compound & space group & method & cell volume (8 atoms) [Å³] \\
\hline
TiTaAlN & P-6m2 & PET-MAD-S 1.6 (machine-learned potential) & 107.6 \\